First-principles data

We ran r²SCAN on BaTh(BO3)2 in R-3c and found that its net moment per formula unit is 0.00 μB.
When Mn4AuZnN2 in Amm2, #38 is calculated with r²SCAN, the net moment per formula unit is 0.00 μB.
When Sn5Ge4 in R-3m, #166 is calculated with r²SCAN, the net moment per formula unit is 0.00 μB.
We ran GGA-PBEsol on CaMn2P2 in P-3m1 (remark: other calculations of this phase find no net moment) and found that its net moment per formula unit is 3.37 μB.
When SrAl2Te2SeS in R3m, #160 is calculated with r²SCAN, the net moment per formula unit is 0.00 μB.
When Ti3Ir2Sn3 in P-62m, #189 is calculated with r²SCAN, the net moment per formula unit is 0.37 μB.
When LiCa2N3 in P6_3/mmc, #194 is calculated with GGA-PBE, the net moment per formula unit is 0.00 μB.
When LiNb2Cl6 in C2/m, #12 is calculated with r²SCAN+rVV10, the net moment per formula unit is 0.00 μB.
When LuCoC2 in Amm2, #38 is calculated with PBE+D3, the net moment per formula unit is 0.00 μB.
When TiNb2C2 in C2/c, #15 is calculated with r²SCAN, the net moment per formula unit is 0.00 μB.
We ran r²SCAN on Au3Cd2In in P2/c, #13 and found that its net moment per formula unit is 0.00 μB.
We ran r²SCAN+rVV10 on TlYZrS6 in C2/m, #12 and found that its net moment per formula unit is 0.00 μB.
When ZnMn2O4 (zinc manganite) in Fddd, #70 is calculated with r²SCAN, the net moment per formula unit is 0.00 μB.
We ran r²SCAN on K8Sc9Zr18O18N18 in P3m1, #156 and found that its net moment per formula unit is 0.00 μB.
When NaAuTe in Cmcm, #63 is calculated with HSE06, the net moment per formula unit is 0.00 μB.
We ran GGA-PBE on CsKPb2F6 in P4/mmm, #123 and found that its net moment per formula unit is 0.00 μB.
When MnCo7 in Fm-3m, #225 is calculated with LDA+SOC, the net moment per formula unit is 9.91 μB.
When TaAsS2 in P-3m1, #164 is calculated with r²SCAN (remark: the magnetic order is undecided), the net moment per formula unit is 0.65 μB.
We ran r²SCAN on VCu3 in Pm-3m, #221 (remark: another spin order may be lower) and found that its net moment per formula unit is 3.40 μB.
We ran r²SCAN+rVV10 on ZrCoNi2P in Pmma (remark: the magnetic order is undecided) and found that its net moment per formula unit is 0.00 μB.
We ran r²SCANh on BaAuSb in F-43m, #216 and found that its net moment per formula unit is 0.00 μB.
We ran r²SCAN on orthorhombic dimolybdenum carbide and found that its net moment per formula unit is 0.00 μB.
When MnCrO4 in C2/m is calculated with r²SCAN+rVV10, the net moment per formula unit is 5.00 μB.
We ran PBEsol+SOC on MnGa2 in I4/mmm, #139 and found that its net moment per formula unit is 0.97 μB.
We ran r²SCAN on ZrCrAl4 in Pmma, #51 and found that its net moment per formula unit is 0.00 μB.
We ran GGA-PBEsol on Mn4NiAuN2 in P-6m2, #187 (remark: other calculations of this phase find no net moment) and found that its net moment per formula unit is 10.06 μB.
We ran r²SCAN on MgCu2-type SrAl2 in Fd-3m and found that its net moment per formula unit is 0.00 μB.
When RuIr2O7 in P21212 is calculated with r²SCAN+rVV10, the net moment per formula unit is 0.00 μB.
When Li3NiCoMnO6 in C2 is calculated with r²SCAN+D4 (remark: in its own antiferromagnetic order), the net moment per formula unit is 0.00 μB.
When Hf2Nb in P-3m1, #164 is calculated with r²SCAN, the net moment per formula unit is 0.00 μB.
When (HF)3(NF3) in R3 is calculated with r²SCAN+rVV10, the net moment per formula unit is 0.00 μB.
When Li5NiN2 in P-3m1, #164 is calculated with GGA-PBEsol, the net moment per formula unit is 1.00 μB.